Calculated properties

[PET-MAD-S 1.6 (machine-learned potential)] ordered SrMo0.5W0.5O3 (P-1, no. 2) (remark: doubtful: the cell and its end members may not have kept one structure): alloy formation enthalpy from the C2/m parent compounds SrMoO3 and SrWO3 = -22.39 meV atom⁻¹